Simulation summary

1. zinc-blende beryllium polonide, temperature: 600, bands: hse06, carriers: electrons, doping: 19: strained cells' levels (r2SCAN, without spin-orbit coupling) electron deformation potential 2.2 eV
2. ZnMg4Se5 (P21, no. 4), temperature: 900, bands: hse06, carriers: electrons, doping: 19: strained cells' levels (r2SCAN, without spin-orbit coupling) electron deformation potential 3.8 eV